Simulation summary

LaNi2Sb2 (P4/nmm) by r2SCAN → hull distance 0.0 meV/atom, cohesive energy per atom 4.41 eV/atom, N(EF) 0.43 per eV per atom, band-structure Sommerfeld coefficient γ_band 5.10 mJ/(mol K²), D_calc 8.20 g/cm³, formation energy per atom including spin-orbit coupling -0.739 eV/atom
Cr2GaC (No. 194) by r2SCAN → hull distance 0.0 meV/atom, cohesive energy per atom 4.46 eV/atom, N(EF) 0.37 per eV per atom, band-structure Sommerfeld coefficient γ_band 3.48 mJ/(mol K²), D_calc 6.50 g/cm³; vs experiment: Sommerfeld coefficient 20.248 mJ/(mol K²) (Cr2AlC type, specific heat), density 6.81 g/cm³ (theoretical density from lattice parameters)
TiPd5Ge (No. 123) by r2SCAN → hull distance 0.0 meV/atom, cohesive energy per atom 4.76 eV/atom, N(EF) 0.30 per eV per atom, band-structure Sommerfeld coefficient γ_band 4.97 mJ/(mol K²), D_calc 10.05 g/cm³
Mn3Se4 (No. 2) by r2SCAN → hull distance 24 meV/atom, cohesive energy per atom 3.63 eV/atom, N(EF) 0.11 per eV per atom, band-structure Sommerfeld coefficient γ_band 1.82 mJ/(mol K²), D_calc 5.38 g/cm³
Sc5NbGa6 (No. 12) by r2SCAN → hull distance 84 meV/atom, cohesive energy per atom 4.20 eV/atom, N(EF) 0.56 per eV per atom, band-structure Sommerfeld coefficient γ_band 15.8 mJ/(mol K²), D_calc 5.63 g/cm³
MgHf3Zn4 (No. 47) by r2SCAN → hull distance 39 meV/atom, cohesive energy per atom 3.53 eV/atom, N(EF) 0.51 per eV per atom, band-structure Sommerfeld coefficient γ_band 9.68 mJ/(mol K²), D_calc 9.73 g/cm³, formation energy per atom including spin-orbit coupling -0.192 eV/atom
YCuIn (Pmma) by r2SCAN → hull distance 26 meV/atom, cohesive energy per atom 3.95 eV/atom, N(EF) 0.49 per eV per atom, band-structure Sommerfeld coefficient γ_band 3.45 mJ/(mol K²), D_calc 7.00 g/cm³
Er3Pd7P4 (No. 12) by r2SCAN → hull distance 7 meV/atom, N(EF) 0.55 per eV per atom, band-structure Sommerfeld coefficient γ_band 18.2 mJ/(mol K²), D_calc 9.96 g/cm³
Sc5Pd2Bi (No. 140) by r2SCAN → hull distance 35 meV/atom, cohesive energy per atom 4.52 eV/atom, N(EF) 0.64 per eV per atom, band-structure Sommerfeld coefficient γ_band 12.08 mJ/(mol K²), D_calc 6.23 g/cm³, formation energy per atom including spin-orbit coupling -0.675 eV/atom
FeCo2GaN (No. 123) by r2SCAN → hull distance 269 meV/atom, cohesive energy per atom 4.43 eV/atom, N(EF) 0.38 per eV per atom, band-structure Sommerfeld coefficient γ_band 4.50 mJ/(mol K²), D_calc 8.15 g/cm³
K3Ag2CoF9 (P-1) by r2SCAN+U → hull distance 14 meV/atom, N(EF) 0.09 per eV per atom, band-structure Sommerfeld coefficient γ_band 3.1 mJ/(mol K²), D_calc 4.08 g/cm³
K3Pu2ZrS6 (No. 12) by r2SCAN+rVV10 → hull distance 9 meV/atom, cohesive energy per atom 4.78 eV/atom, N(EF) 0.39 per eV per atom, band-structure Sommerfeld coefficient γ_band 10.9 mJ/(mol K²), D_calc 4.85 g/cm³, formation energy per atom including spin-orbit coupling -1.885 eV/atom